BaAlIn2Ge in Imm2 was studied in HSE, where its cell volume V equals 268.4 Å³, its number of formula units Z equals 2 and its volume per atom equals 26.84 Å³. GeSnO3 in Pm-3m was studied in GGA-PBE, where its unit cell volume (5 atoms) equals 66.90 Å³. TiB in I4₁/amd, tetragonal was studied in r²SCAN, where its conventional cell volume equals 169.0 Å³ and its number of atoms in the cell equals 16. Within MS-B86bl, NbTi₃Sb₂P₂ in P3m1, trigonal is found to have a unit cell volume of 144.7 Å³ and a number of formula units Z of 1. Within PET-OMAD-S (machine-learned potential), Li₃HF₂ in C2/c, monoclinic is found to have a volume of the conventional unit cell of 192.5 Å³ and a number of formula units Z of 4. Within r²SCAN, NiSn in P6₃/mmc, hexagonal is found to have a volume of the unit cell of 68.00 Å³ and a number of formula units Z of 2. Within r2SCAN+rVV10, KTl₄Se₂I in I4/mcm, tetragonal is found to have a unit-cell volume of 1014 Å³ and a number of formula units Z of 4. Within r2SCAN+rVV10, LaThSb₂ in R3̄m, rhombohedral is found to have a volume of the unit cell (hexagonal axes) of 399.1 Å³ and a number of atoms in the cell of 12. Within MACE-MPA-0 (machine-learned potential), MgZnHfO₄ in Cm, monoclinic is found to have a volume of the conventional unit cell of 185.2 Å³ and a number of formula units Z of 2. Within HSE06+D3, HgAlSI in P3m1 is found to have a unit-cell volume (Z = 1) of 122.5 Å³ and a volume per atom of 30.63 Å³. Within r2SCAN+rVV10, Mg₂Zn₃S₂Se₃ in R3m, rhombohedral is found to have a volume of the conventional unit cell (hexagonal axes) of 674.7 Å³ and a number of formula units Z of 3. Within r²SCAN, La₂AlSi₂ in P4/mbm, tetragonal is found to have a conventional cell volume of 237.2 Å³ and a number of formula units Z of 2. V₅W₅Si₆ in Cm, monoclinic was studied in r²SCAN, where its volume of the conventional unit cell (Z = 2) equals 437.8 Å³. CaCu2Se2 in C2/m was studied in HSE, where its volume of the conventional unit cell (Z = 2) equals 199.3 Å³. Within r2SCAN+rVV10, LiAgNb₂O₆ in Cc, monoclinic is found to have a conventional cell volume of 902.4 Å³ and a number of formula units Z of 8. Within r2SCAN+rVV10, SrMo₆Se₅S in Pm, monoclinic is found to have a unit cell volume of 286.0 Å³, a number of formula units Z of 1 and a volume per atom of 22.00 Å³.